Simulation summary

- PrPdCu$_4$ (F$\bar{4}$3m): BEEF-vdW volume 16 Å3/atom
- MgZnO2 (P3m1): GW (G0W0@PBE) calculated E$_{gap}$ 3.5 eV [expt.: Mg0.5Zn0.5O (alloy): band gap 4.5 eV (film)]